{"formula": "Au6Zn2In", "sg": "C2/m", "xc": "r²SCAN", "In 5p PDOS per atom integrated over occupied states": 2.6, "EF-referenced center of mass of the occupied In 5p partial DOS [eV]": -4.01}
{"formula": "wurtzite LiBr", "sg": "P63mc", "xc": "r²SCAN", "n-type DOS effective mass [m_0]": 0.42, "effective conduction band density of states (300 K) [cm⁻³]": 6.7e+18, "spacing of the two lowest CBs [eV]": 1.90, "effective mass of a hole (m*h) [m_0]": 2.1, "m*_DOS,h [m_0]": 2.6, "VB effective density of states at room temperature [cm⁻³]": 1.1e+20}
{"formula": "La6Sb3P2Te", "sg": "C2/m", "xc": "r2SCAN+rVV10", "remark": "metallic, and in good metals electrons carry most of the heat", "B/G": 1.72, "longitudinal speed of sound [km s⁻¹]": 4.37, "transverse wave speed cT [km s⁻¹]": 2.50, "average sound velocity [km s⁻¹]": 2.78, "Debye temperature θD [K]": 261, "κL,min [W/(m·K)]": 0.52}
{"formula": "La₂Ir₄CuP₃", "sg": "P-4m2, #115", "xc": "r²SCAN", "reflectance at 450 nm [%]": 46, "reflectance at 550 nm [%]": 49, "reflectance at 633 nm [%]": 50, "reflectance at 650 nm [%]": 50}
{"formula": "rhombohedral AlF₃", "case": "S_{F}, in the growth that favours it most", "xc": "r2SCAN with HSE06 band edges", "remark": "further charges may be stable", "formation energy (EF = Eg/2) [eV]": 2.92}
{"formula": "Bi₂ZnMnO₆", "sg": "P4mm, #99", "xc": "r2SCAN + SOC", "mL(Mn) with spins along the c direction [Bohr magnetons]": -0.022}
{"formula": "HgMoF₆", "sg": "P6₃/mmc, #194", "xc": "r²SCAN", "lattice parameter a [Å]": 5.607, "c [Å]": 10.66, "D_calc [g/cm^3]": 4.697, "mean nearest-neighbour distance [Å]": 2.020}
{"formula": "ScZn₂", "sg": "P-62m, #189", "xc": "PBEsol", "minimum optical phonon frequency ω_min at the Γ point (imaginary modes negative) [cm⁻¹]": 113.5}
{"formula": "(C4H8O2S2)(C4H6O4)", "sg": "P-1", "xc": "r2SCAN+rVV10", "n-type DOS effective mass [m_0]": 4.0, "effective conduction band density of states (300 K) [cm⁻³]": 2e+20, "spacing of the two lowest CBs [eV]": 0.41, "effective mass of a hole (m*h) [m_0]": 9.8, "m*_DOS,h [m_0]": 14, "VB effective density of states at room temperature [cm⁻³]": 1.3e+21}
{"formula": "DyTiSi", "sg": "P4/nmm, #129", "xc": "r²SCAN", "M_tot (excl. 4f) [μB per formula unit]": 0.20, "μ₀M (excl. 4f moments) [T]": 0.038, "percent spin polarization at the Fermi level excluding 4f moments": 21}
{"formula": "CsSiB3O7", "sg": "Pna21", "xc": "r²SCAN", "remark": "signs depend on the cell's orientation", "electrooptic constant r33 [pm/V]": -1.03, "electrooptic constant r23 [pm/V]": 0.88, "electrooptic constant r42 [pm/V]": 0.67, "electrooptic constant r51 [pm/V]": 0.51, "electrooptic constant r13 [pm/V]": 0.51}
{"formula": "Sr2InSe4", "sg": "P-1", "xc": "r2SCAN+rVV10 shifted to the HSE06 gap", "static refractive index n(0)": 2.42, "ion-clamped dielectric constant": 5.85, "refractive index at 589 nm": 2.60, "Δn (long-wavelength limit)": 0.094, "birefringence at 589 nm": 0.201, "photon energy at which the direct absorption coefficient reaches 1 μm⁻¹ [eV]": 1.88}